Computed values

With r2SCAN+U+V (U and V by linear response), we obtain for monoclinic Co2SSe3Sn [Cm, no. 8] (element: Co) an Eg (r2SCAN+U+V) of 1.81 eV.